Computed values

[r2SCAN+rVV10 with HSE06 band edges] ScSb3Te6 (R-3m), point defect Sn_{Sb} (remark: further charges may be stable): charge-state transition level (0/-1) referenced to the VBM = 0.16 eV, charge-state transition level (0/-1) under the CBM = 0.82 eV
[r2SCAN] Hf-Mn compound HfMn2 (R-3m): real part of the dielectric function at 633 nm = 2.4, imaginary part of the dielectric constant at a wavelength of 633 nm = 24
[r2SCAN+rVV10] MgCO3·3H2O (P21/c): bulk modulus = 42 GPa
[r2SCAN] Ta-W-Cr compound TaW2Cr (F-43m): formation energy = 0.05 eV per atom
[r2SCAN] U-Au-Al compound UAu2Al (Pnma), (001) surface, terminated by 2 Au, with UAl beneath: average surface stress (f_xx + f_yy)/2 (positive in tension) = 0.5 N/m
[GW (G0W0@r2SCAN)] yttrium scandium oxide (Y7ScO12) (C2/c): theoretical smallest direct band-gap energy E_g,dir = 6.11 eV, Z(VBM) = 0.77, Z_CBM = 0.84, theoretical electronic band gap E_g with SOC included = 6.10 eV, theoretical spin-orbit-corrected direct band-gap energy = 6.10 eV
[r2SCAN+U] CsCoCl3·2H2O (Pcca): bulk modulus = 21 GPa
[HSE06] palladium tetrafluoride, isolated sheet: conduction band minimum below the vacuum level = 9.90 eV
[AM05] W2B (I4/mcm), -1.5% biaxial strain in the (110) plane: N(E) within ~0.2 eV of E_F = 0.568 states/eV per atom
[r2SCAN] Rh-Ni compound Rh4Ni5 (I4/mmm), (100) surface, d_slab = 11.6 Å: net magnetic moment μ = 0.95 μB/atom
[r2SCAN+rVV10] C5H6ClN3O2 (P-1): nitrogen 2p occupation number per atom = 2.9, nitrogen 2p band centre (filled states only, valence band top at zero) = -5.32 eV, chlorine 3p occupation number per atom = 4.9, chlorine 3p band centre (filled states only, valence band top at zero) = -3.59 eV
[r2SCAN] ErPdPb (P-62m) (remark: 4f moments left out): net magnetic moment μ = 0.00 μB/atom
[r2SCAN] aluminum silicide (Al5Si) (P-62m): DOS at the Fermi level = 0.39 per eV per atom
[MACE-MPA-0 (machine-learned potential)] Zr-In compound Zr4In3 (P6/mmm): formation energy = -0.21 eV per atom
[r2SCAN+U] GeVO4 (I-4): m(V) = 0.75 μ_B
[r2SCAN] SrCa6O(PO4)4 (R-3m): in-plane (ab) electron effective mass = 0.64 m₀, electron effective mass along the c axis = 0.63 m₀
[r2SCAN] Sc3SiC (Cmcm): mean interband ε″ (800–2500 nm) = 13
[r2SCAN] LaNiInH2 (Amm2): net magnetic moment μ = 0.00 μB/atom
[r2SCAN] Y-Sc-Ag compound Y2ScAg6 (C2/m): CIE 1976 lightness = 74, a* value = 3, CIE b* = 2, CIELAB chroma C* = 4
[r2SCAN+rVV10] Cu3NbTe2Se2 (Cmm2), T = 300 K: cubic-to-harmonic force ratio in percent at classical thermal displacements = 19, % of heat-carrying phonon scattering from 4ph processes = 9, percentage of lattice thermal conductivity from wave-like tunnelling = 1
[r2SCAN] V3Ir7 (C2/m): Drude plasma frequency = 4.12 eV, v_F,rms = 3.58 ×10⁵ m/s, ρλ = 12.0 ×10⁻¹⁶ Ω m², min. plasma freq. = 3.72 eV, Drude plasma energy (maximum over directions) = 4.44 eV, resistivity–mean free path product along the best axis = 9.30 ×10⁻¹⁶ Ω m²
[r2SCAN+U] manganese platinum hafnium oxide (MnPtHfO6) (P4_2nm): net magnetic moment μ = 0.00 μB/atom
[r2SCAN] potassium lithium plutonium oxide (K4LiPu3O12) (Im-3m): energy above the hull (EAH) = 0.0 meV per atom, E_coh per atom = 4.93 eV per atom, ρ = 5.96 g/cm3, formation energy with SOC = -2.565 eV per atom
[r2SCAN+rVV10] tetragonal CuGaS2(101)/tetragonal AlInP2(100) [zincblende (110)]: W_sep = 1.13 J/m2, shortest distance across the interface = 2.17 Å, interfacial dipole energy = -0.0229 eV